[DFT (r2SCAN)] Cr₂YLaC₃ (Cm): E above hull = 43 meV per atom, E_coh = 5.66 eV per atom, density of states at the Fermi level = 0.48 per eV per atom, band value of the electronic specific heat coefficient = 7.98 mJ/(mol K²), crystal density = 6.05 g/cm³
[DFT (r2SCAN)] Mg6Ag5Bi (Immm): E above hull = 67 meV per atom, E_coh = 2.40 eV per atom, density of states at the Fermi level = 0.28 per eV per atom, band value of the electronic specific heat coefficient = 7.9 mJ/(mol K²), crystal density = 6.38 g/cm³, heat of formation with spin-orbit effects included = -0.154 eV per atom